DFT results

SevenNet-l3i5 (machine-learned potential) predicts that Cu1 S1 Se2 Sn1 Y1 in Cc has a unit-cell volume of 576.6 Å³ and a number of formula units Z of 4. DFT-r2SCAN predicts that titanium silicide (Ti₃Si) in P4₂/n has a unit cell volume (32 atoms) of 523.8 Å³ and a volume per atom of 16.37 Å³. DFT-PBEsol gives Ag in Fm-3m a cell volume V (4 atoms) of 66.63 Å³. optB88-vdW gives orthorhombic germanium(II) sulfide a conventional cell volume (8 atoms) of 179.0 Å³ and a volume per atom of 22.37 Å³. DFT-PBEsol gives Al3 B1 In1 P5 in R3m a volume of the conventional unit cell (hexagonal axes, 30 atoms) of 588.7 Å³. rVV10 predicts that SOI2 in P21/m has a cell volume V (8 atoms) of 238.8 Å³. DFT-HSE06 gives Li2MgI4 in P-1 a unit cell volume of 428.2 Å³ and a number of formula units Z of 2. DFT-PBEsol gives molybdenum indium oxide (MoInO₄) in P2₁/c (remark: doubtful) a conventional cell volume (Z = 2) of 143.7 Å³.